Computed values

Within r²SCAN+rVV10, orthorhombic BaAl2Se2S2 [#66] is found to have a Ba-projected ⟨ωph⟩ of 82 1/cm, an Al-projected ⟨ωph⟩ of 325 1/cm, a Se-projected ⟨ωph⟩ of 143 1/cm and a S-projected ⟨ωph⟩ of 240 1/cm.

Within r²SCAN+rVV10, monoclinic SbAsO4 [#11] (remark: has imaginary modes) is found to have a softest phonon mode frequency (negative if unstable) of -51 1/cm, a max. phonon frequency of 944 1/cm and a highest longitudinal-optic mode frequency at the Brillouin zone centre of 944 1/cm.

tetragonal CdSb2 [#98] (+0.75% biaxial strain parallel to (110)) was studied in DFT (PBEsol), where its frequency of the lowest Γ-point optical mode (negative values denote imaginary frequencies) equals 33.61 1/cm.

Within MEAM (force field), monoclinic Co2Fe3 [#12] (-2.4% biaxial strain parallel to (001)) is found to have an energy difference ΔE with respect to the unstrained lattice of 17.94 meV/atom and an average in-plane normal stress (+ tensile, − compressive) of -10.86 GPa.